First-principles data

formula	space group	case	theory	remark	Sommerfeld coefficient γ [mJ/(mol K²)]
TiAu₂	I4/mmm, #139	(101) face, 6.3 Å thick film	PBEsol+DMFT	-	27.000
NbAl	Fd-3m	-	PBEsol+DMFT	-	3.454
Hf2ZrTiN4	R-3m	-	PBEsol+DMFT	-	6.808
Ir₅Co₄	I4/mmm, #139	(110) face, 11.0 Å thick film	PBEsol+DMFT	not the ground state	68.382